Calculated properties

cubic SnInAu (F$\bar{4}$3m, #216)
functional: r2SCAN
volume of the conventional unit cell (12 atoms): 292.5 Å³
volume per atom: 24.37 Å³

blue gold (In$_{2}$Au)
functional: PBEsol
volume of the conventional unit cell: 277.5 Å³
number of atoms in the cell: 12

orthorhombic Al$_{2}$NP (Pmn2$_{1}$, #31)
functional: r2SCAN
volume of the conventional unit cell: 116.9 Å³
number of formula units Z: 2

tetragonal GeSi$_{3}$ (P$\bar{4}$m2, #115)
functional: GFN1-xTB (tight binding)
volume of the conventional unit cell: 90.21 Å³
number of formula units Z: 1